Simulation summary

| Compound | Symmetry | Case | Method | Ideal strength τ$_{max}$ for (001)[100] shear [GPa] | γ at τ$_{max}$ [%] |
|---|---|---|---|---|---|
| Zr$_{2}$AgB$_{3}$ | P$\bar{3}$m1, #164 | plane: (0 0 1), along: 1 0 0 | r2SCAN | 3.7 | 6 |